| Compound | Space group | Theory | Remark | Result |
|---|---|---|---|---|
| Cu3CsTe2 | C2/m | DFT-r2SCAN | - | net moment per formula unit 0.00 μB |
| Hf3Sr4Ba2O10S2 | I4/mmm | DFT-r2SCAN | - | net moment 0.00 μB per formula unit |
| Ti3Co2Cu | P-3m1 | SCAN+rVV10 | another spin order may be lower | magnetic moment 1.04 μB per formula unit |
| Sr3GeN | Cmcm | r2SCAN+rVV10 | - | total magnetic moment 0.00 μB/formula unit |
| Mo2WCrO6 | R3 | r2SCAN+U | - | net magnetic moment 0.00 μB per formula unit |
| CuNi3 | I4/mmm | DFT-PBEsol | - | net magnetic moment 1.48 μB/formula unit |
| Ga3InAs3P | Pmn21 | r2SCAN+rVV10 | - | magnetic moment 0.00 μB per formula unit |
| GaV2O4F | C2/m | r2SCAN+U | the magnetic order is undecided | magnetic moment 4.0 μB per formula unit |
| MnK2S2 | Ibam | DFT-PBEsol | other calculations of this phase find no net moment | total spin moment 5.0 μB/formula unit |
| Sr2Co4GaSi3 | P4mm | DFT-PBEsol | - | net moment 0.00 μB/formula unit |
| CrGeO4 | C2/m | r2SCAN+U | - | total magnetic moment 2.00 μB/formula unit |
| SnNa2O3 | C2/m | r2SCAN+rVV10 | - | net magnetic moment 0.00 μB/formula unit |
| CuAc3 | Cmcm | DFT-r2SCAN | - | total spin moment 0.00 μB per formula unit |
| BeRe2Si | Fm-3m | DFT-r2SCAN | - | total spin moment 0.00 μB/formula unit |
| TiFeBiBaO6 | Pmc21 | r2SCAN+U | - | magnetic moment 0.00 μB/formula unit |
| VK2F7 | Pmmn | r2SCAN+rVV10 | - | total spin moment 0.00 μB/formula unit |